Simulation summary

CsRbS [P63/mmc]
functional: PET-OMAD-S (machine-learned potential)
B0: 19 GPa

barium manganese telluride (Ba2MnTe3) [Pnma]
functional: r²SCAN+rVV10
B0: 34 GPa

yttrium gallium oxide (YGaO3) [C2/c]
functional: r²SCAN
B0: 124 GPa

LaRhGe2 [Cmcm]
functional: r²SCAN
B0: 107 GPa